Computed values

Rb2PdI2Cl4 [I4/mmm]; r2SCAN+rVV10; mean electron mass 0.18 electron masses